{"formula": "MnGaTaO6", "sg": "P42nm", "case": "at 600 K", "xc": "r2SCAN+U", "median mean free path of heat carriers [nm]": 24, "median velocity of the phonons responsible for heat conduction [km/s]": 3.4, "median phonon scattering time for heat-carrying modes [ps]": 6.2}
{"formula": "orthorhombic MgMnTiS₄", "sg": "Imma", "case": "300 K", "xc": "r2SCAN meta-GGA", "median mean free path of heat carriers [nm]": 42, "median velocity of the phonons responsible for heat conduction [km/s]": 3.0, "median phonon scattering time for heat-carrying modes [ps]": 12}